Calculated properties

O4 Sc1 V1 (Cmcm) by HSE06 hybrid DFT → magnetic moment 0.00 μB/formula unit
C14H20MnN2O14 (P-1) by r²SCAN+U+rVV10 → magnetic moment 5.00 μB/formula unit
LaAgBi2 (P4/nmm) by r²SCAN+rVV10 → magnetic moment 0.00 μB/formula unit
Be1 Cs1 F3 (Pnma) by r²SCAN+rVV10 → magnetic moment 0.00 μB/formula unit
MgNbRu2 (P4/mmm) by r2SCAN meta-GGA → magnetic moment 0.00 μB/formula unit
Ca2CoTcO5 (Pnma) by r2SCAN meta-GGA → magnetic moment 0.00 μB/formula unit
Fe2 Ti1 Zn1 (Fm-3m) by r2SCAN meta-GGA → magnetic moment 3.8 μB/formula unit
Cu2P2SeS (P21) by r2SCAN meta-GGA → magnetic moment 0.00 μB/formula unit
Ge1 Ti1 (P213) by r²SCAN+rVV10 → magnetic moment 0.00 μB/formula unit
Ge3 Nb12 Rh1 (Fm-3) by r2SCAN meta-GGA → magnetic moment 0.00 μB/formula unit
Mn1 Ni4 Zn3 (R-3m) by r2SCAN meta-GGA → magnetic moment 5.40 μB/formula unit
TiFeGe (P-62m) by r2SCAN meta-GGA → magnetic moment 0.00 μB/formula unit
Cl6 Cs1 Ir1 Ni1 (P312) by HSE06 hybrid DFT (remark: another spin order may be lower) → magnetic moment 2.00 μB/formula unit
Eu2 Ge2 Ru3 Si3 (Ibam) by PBE+U → magnetic moment 0.00 μB/formula unit
Co1 Cr2 Rh1 (Fm-3m) by DFT (PBEsol) (remark: another spin order may be lower) → magnetic moment 5.87 μB/formula unit
O6 Pb1 Pu1 Ru1 (P-31c) by r2SCAN meta-GGA → magnetic moment 0.00 μB/formula unit
Al1 Cl3 O9 S3 (P-3) by optB86b-vdW → magnetic moment 0.00 μB/formula unit
Ag2 Ga2 Hg1 Te5 (Cm) by HSE06+D3 → magnetic moment 0.00 μB/formula unit
Cr1 N4 Ti3 (C2/m) by DFT (PBE) (remark: another spin order may be lower) → magnetic moment 1.12 μB/formula unit
B3 Re2 (P-6m2) by r2SCAN meta-GGA → magnetic moment 0.00 μB/formula unit
Y4Ge (Pbcm) by r2SCAN meta-GGA → magnetic moment 1.99 μB/formula unit
O4 Sb1 V1 (P21/m) by r²SCAN+D4 → magnetic moment 0.00 μB/formula unit
Fe1 Ga1 Ir1 V1 (F-43m) by r2SCAN meta-GGA → magnetic moment 0.00 μB/formula unit
In1 Pr2 Te1 (R-3m) by r²SCAN+rVV10 (remark: 4f moments left out) → magnetic moment 0.00 μB/formula unit
F12 Li2 V5 (R-3) by DFT (PBE) → magnetic moment 0.00 μB/formula unit
Ag3 Al3 Co1 (R3m) by v2-sregTM (remark: another spin order may be lower) → magnetic moment 1.52 μB/formula unit
Bi1 Mg1 Na1 Se1 Sr1 (P4/nmm) by vdW-DF3-opt2 → magnetic moment 0.00 μB/formula unit
KC4H4O5N2SF·H2O (P-1) by HSE06+D3 → magnetic moment 0.00 μB/formula unit
Ag1 Ca3 Si3 (Imm2) by r2SCAN meta-GGA → magnetic moment 0.00 μB/formula unit
CsCeCdSe3 (Cmcm) by PBE0 (remark: in its own antiferromagnetic order) → magnetic moment 0.00 μB/formula unit
ThPd3 (Pm-3m) by r2SCAN meta-GGA → magnetic moment 0.00 μB/formula unit
As31 Ga32 (P-43m) by r²SCAN+rVV10 → magnetic moment 0.00 μB/formula unit